| Crystal | Symmetry | Functional | Magnetic moment per formula unit [μB] |
|---|---|---|---|
| TiCo2Si3 | No. 191 | r2SCAN | 0.00 |